Computed values

SrPt2Zn2 in I4/mmm, no spin
functional: r2SCAN
theoretical density: 10.25 g cm⁻³
cohesive energy: 3.97 eV per atom
DOS at the Fermi level: 0.32 per eV per atom

ScTcAl2 in Fm-3m
functional: r2SCAN
theoretical density: 5.17 g cm⁻³
ΔE vs. competing phases: 147 meV per atom
cohesive energy: 4.78 eV per atom
DOS at the Fermi level: 0.66 per eV per atom

KAlH4 in I41/a
functional: r2SCAN
theoretical density: 1.29 g cm⁻³
ΔE vs. competing phases: -35 meV per atom
cohesive energy: 2.57 eV per atom
measured: KAlH4 (Pnma): density = 1.24 g/cm³

ThZnPN in P4/nmm
functional: r2SCAN
theoretical density: 7.88 g cm⁻³
ΔE vs. competing phases: 31 meV per atom
cohesive energy: 5.22 eV per atom

B1 BeO
functional: r2SCAN
theoretical density: 3.50 g cm⁻³
cohesive energy: 5.79 eV per atom
measured: BeO (alpha, hexagonal, P63mc): density = 3 g/cm³; BeO (hexagonal, P63mc): cohesive energy = 6.0403 eV per atom (0 K)

VMn2Si6 in C222
functional: r2SCAN
theoretical density: 5.17 g cm⁻³
cohesive energy: 4.60 eV per atom
DOS at the Fermi level: 0.10 per eV per atom

NaMnPd2O6 in Cmcm
functional: r²SCAN+U
theoretical density: 4.78 g cm⁻³

Ta4WOsB4 in P4/mnc
functional: PBE
theoretical density: 15.63 g cm⁻³
ΔE vs. competing phases: 24 meV per atom
cohesive energy: 8.08 eV per atom
DOS at the Fermi level: 0.44 per eV per atom

PrRuSi in P4/nmm
functional: PBE
theoretical density: 7.07 g cm⁻³
ΔE vs. competing phases: -36 meV per atom
DOS at the Fermi level: 0.67 per eV per atom

Rb3AuH5 in I4/mcm
functional: r2SCAN
theoretical density: 4.07 g cm⁻³
ΔE vs. competing phases: 56 meV per atom
cohesive energy: 2.12 eV per atom
DOS at the Fermi level: 0.24 per eV per atom

VSbO4 in I41md
functional: r²SCAN+rVV10
theoretical density: 6.00 g cm⁻³
cohesive energy: 5.33 eV per atom
measured: VSbO4 (P42/mnm): density = 5980 kg/m³

LaY3 in Pm-3m, no spin
functional: r2SCAN
theoretical density: 4.90 g cm⁻³
cohesive energy: 3.99 eV per atom
DOS at the Fermi level: 1.94 per eV per atom

FeMo(SO4)3 in R-3
functional: r2SCAN
theoretical density: 3.21 g cm⁻³
ΔE vs. competing phases: 17 meV per atom
cohesive energy: 4.65 eV per atom

CoAsS in Pca21
functional: r2SCAN
theoretical density: 6.41 g cm⁻³
ΔE vs. competing phases: 6 meV per atom
cohesive energy: 3.99 eV per atom
measured: density = 6.275 g/cm³ (cobaltite, X-ray)

Heusler Pd2TiAl in Fm-3m
functional: r²SCAN+rVV10
theoretical density: 8.05 g cm⁻³
ΔE vs. competing phases: -28 meV per atom
cohesive energy: 5.16 eV per atom
DOS at the Fermi level: 0.81 per eV per atom

Cs2Ni3S4 in Fmmm
functional: PBE
theoretical density: 4.08 g cm⁻³
ΔE vs. competing phases: -125 meV per atom
cohesive energy: 3.86 eV per atom